Calculated properties

With r2SCAN+rVV10 with HSE06 band edges, we obtain for F vacancy in C32H22F10N2O6 (P-1) (site 2i at 0.4 0.01 0.69, in equilibrium with the phases into which the crystal would decompose) a formation energy for E_F in the middle of the band gap of 1.62 eV.